Calculated properties

| Formula | Space group | Functional | Result |
|---|---|---|---|
| monoclinic Ca2Nb2O7 | C2/m | PBEsol | cell volume V 348.6 Å³; number of formula units Z 2 |
| rhombohedral GeBi6Te10 | R-3m | rev-vdW-DF2 | cell volume V (hexagonal axes) 1725 Å³; number of atoms in the cell 51 |
| orthorhombic Al3In2NAs4 | Imm2 | r2SCAN | cell volume V 437.5 Å³; number of atoms in the cell 20 |
| trigonal Be3NbN3 | P-3m1 | r2SCAN | cell volume V 111.0 Å³; number of formula units Z 2 |
| triclinic Al7GaN4P4 | P1 | HSE06 | cell volume V 236.3 Å³; number of atoms in the cell 16 |
| TmMnGe | Pnma | r2SCAN | cell volume V 230.0 Å³; number of formula units Z 4 |
| Sr3PtIn3Ge2 | P-62m | r2SCAN | cell volume V 227.9 Å³; number of atoms in the cell 9; volume per atom 25.32 Å³ |
| CePN3 | Cmcm | r2SCAN | cell volume V (60 atoms) 790.8 Å³; volume per atom 13.18 Å³ |
| orthorhombic MnCdB4H16 | Cmm2 | PBEsol | cell volume V (Z = 2) 375.7 Å³; volume per atom 8.539 Å³ |
| SnGe3Si2N8 | Pm | PET-MAD-S 1.6 (machine-learned potential) | cell volume V 171.7 Å³; number of formula units Z 1 |
| rhombohedral BiSb3Se3Te3 | R3m | PBE+D3(BJ) | cell volume V (hexagonal axes, Z = 3) 878.7 Å³; volume per atom 29.29 Å³ |
| CuGa2RhS5 | P1 | r2SCAN+rVV10 | cell volume V 852.8 Å³; number of atoms in the cell 45 |
| YIn4N5 | I4/m | PBEsol | cell volume V 258.8 Å³; number of formula units Z 2 |
| cubic Zr3As4 | I-43d | PBEsol | cell volume V (28 atoms) 526.1 Å³ |
| BaDy2O4 | Pnma | PBE0 | cell volume V (Z = 4) 434.0 Å³ |
| hexagonal LaAuSn | P6_3mc | r2SCAN | cell volume V (Z = 4) 328.8 Å³; volume per atom 27.40 Å³ |
| rhombohedral HfSn2Se6 | R-3 | r2SCAN+D3(BJ) | cell volume V (hexagonal axes, Z = 3) 711.8 Å³; volume per atom 26.36 Å³ |
| tetragonal Hf4N5 | I4/m | r2SCAN | cell volume V (18 atoms) 224.0 Å³ |
| tetragonal GdTaRu2 | P4/mmm | r2SCAN | cell volume V (4 atoms) 71.20 Å³ |
| monoclinic Y2ScAl3N6 | C2/m | PBE | cell volume V (24 atoms) 266.1 Å³ |
| trigonal PbSbAsO6 | P-31c | LDA | cell volume V (Z = 2) 239.7 Å³ |
| triclinic NaAg2BiBr4Cl2 | P1 | r2SCAN | cell volume V (Z = 1) 288.8 Å³; volume per atom 28.88 Å³ |
| monoclinic LiCoF4 | P2_1/c | r2SCAN+U | cell volume V (12 atoms) 121.8 Å³ |
| hexagonal HfN | P6_3/mmc | r2SCAN | cell volume V 94.40 Å³; number of atoms in the cell 8; volume per atom 11.80 Å³ |